First-principles data

Crystal, Space group, Method, Result
Cu2HgIn2S5, No. 8, r²SCAN, volume of the unit cell 442.6 Å³; number of atoms in the cell 20
stannite Ag2ZnSnTe4, -, r²SCAN, volume of the unit cell (Z = 2) 515.1 Å³
Hf4N3, R3m, r²SCAN, "volume of the unit cell (hexagonal axes, 21 atoms) 277.6 Å³; volume per atom 13.22 Å³"
ordered CuI0.25Cl0.75, No. 215, MACE-MPA-0 (machine-learned potential), volume of the unit cell (8 atoms) 176.4 Å³
Mg3TaAu4, P4/mmm, MACE-MPA-0 (machine-learned potential), volume of the unit cell (8 atoms) 141.5 Å³; volume per atom 17.68 Å³
RuIrO4, No. 65, GGA-PBEsol, volume of the unit cell 125.4 Å³; number of formula units Z 2
AsS2, No. 4, r²SCAN+D3(BJ), volume of the unit cell (Z = 8) 545.6 Å³; volume per atom 22.73 Å³
TiFeCoGe, No. 216, MACE-MPA-0 (machine-learned potential), volume of the unit cell 193.3 Å³; number of formula units Z 4
CaCu5-type LaNi5, P6/mmm, BEEF-vdW, volume of the unit cell 88.44 Å³; number of formula units Z 1; volume per atom 14.74 Å³
aleksite (PbBi2Te2S2), -, r²SCAN+rVV10, volume of the unit cell (hexagonal axes) 635.5 Å³; number of formula units Z 3
rhodium aluminide, No. 131, DFT-LDA, volume of the unit cell (8 atoms) 108.9 Å³; volume per atom 13.62 Å³
BaPbZr2O6, No. 225, GGA-PBEsol, volume of the unit cell 576.4 Å³; number of atoms in the cell 40
Sr2HfZrSe2S4, No. 14, r²SCANh, volume of the unit cell (20 atoms) 491.4 Å³; volume per atom 24.57 Å³
AgNi2Co3, No. 123, GGA-PBEsol, volume of the unit cell 69.16 Å³; number of formula units Z 1
Cs2TeI6, Fm-3m, HSE, volume of the unit cell (Z = 4) 1730 Å³
RuCuGa2, No. 123, PET-OMAD-S (machine-learned potential), volume of the unit cell 52.70 Å³; number of formula units Z 1; volume per atom 13.17 Å³